DFT results

## Ba2CoGa in R3m
PET-OMat-S (machine-learned potential) results
unit cell volume (hexagonal axes): 436.3 Å³
number of atoms in the cell: 12
volume per atom: 36.36 Å³

## PdFeCo6 in Cmmm
r2SCAN meta-GGA results
unit cell volume: 185.0 Å³
number of atoms in the cell: 16
volume per atom: 11.56 Å³

## C₄H₄N₈O₂ in P2₁/c, no. 14
r2SCAN+D4 results
unit cell volume: 354.4 Å³
number of atoms in the cell: 36
volume per atom: 9.844 Å³

## Ta₃MoO₆ in R3, no. 146
PET-OMAD-S (machine-learned potential) results
unit cell volume (hexagonal axes, Z = 3): 332.7 Å³
volume per atom: 11.09 Å³

## Si₂ON₂ in Cmc2₁, no. 36
HSE06 hybrid DFT results
unit cell volume (20 atoms): 237.8 Å³
volume per atom: 11.89 Å³

## Ca3Mg3Ge2S8 in R3m
HSE06 hybrid DFT results
unit cell volume (hexagonal axes, Z = 3): 983.5 Å³

## CoPdGe₂ in Pmc2₁, no. 26
r2SCAN meta-GGA results
unit cell volume: 116.2 Å³
number of formula units Z: 2

## Se in C2, no. 5
PBE+D3(BJ) results
unit cell volume (6 atoms): 147.0 Å³